{"compound": "TmMnO3", "space_group": "P63cm", "method": "r2SCAN+U", "Vzz(Mn) [×10²¹ V/m²]": 1.54, "electric field gradient asymmetry η at the manganese nucleus": 0.15, "magnitude of the Mn quadrupole coupling constant [MHz]": 12.3, "highest nuclear quadrupole resonance frequency of manganese [MHz]": 3.66}
{"compound": "monoclinic ZrFe2I8", "space_group": "C2/m, monoclinic", "method": "r2SCAN+U+rVV10", "Vzz(Fe) [×10²¹ V/m²]": 17.6, "electric field gradient asymmetry η at the iron nucleus": 0.65, "Vzz(Zr) [×10²¹ V/m²]": -9.16, "electric field gradient asymmetry η at the zirconium nucleus": 0.36, "magnitude of the Zr quadrupole coupling constant [MHz]": 39.0, "highest nuclear quadrupole resonance frequency of zirconium [MHz]": 11.4}
{"compound": "AcRhSiN", "space_group": "P4/nmm", "method": "r2SCAN", "Vzz(N) [×10²¹ V/m²]": -0.70, "electric field gradient asymmetry η at the nitrogen nucleus": 0.00, "magnitude of the N quadrupole coupling constant [MHz]": 0.348, "highest nuclear quadrupole resonance frequency of nitrogen [MHz]": 0.261}
{"compound": "PdF2", "space_group": "Pa-3", "method": "r2SCAN", "Vzz(F) [×10²¹ V/m²]": -11.5, "electric field gradient asymmetry η at the fluorine nucleus": 0.26}